DFT results

When amorphous SiB2.03 (2.171 g/cm3) is calculated with r²SCAN+rVV10 (remark: a learned potential made the glass), the elastic modulus (E) is 161.005 GPa, the mean coordination is 5.133, the average bond length is 1.952 angstrom, the formation energy E_f is 0.308 eV per atom and the mean normal stress (positive in compression) is -4.666 GPa.

When Cr5IrV6 in Immm is calculated with r²SCAN+SOC, the total spin magnetisation (μ₀M_spin) is 0.15 T.

When ZnAl10O16 in R3m is calculated with r²SCAN+SOC, the valence-band spin splitting is 0.00 meV and the conduction band spin-splitting energy is 0.00 meV.

We ran DFT (r2SCAN) on the GaNi2(21-31) surface in P63/mmc (ISPIN = 1) and found that its vacuum work function is 4.72 eV.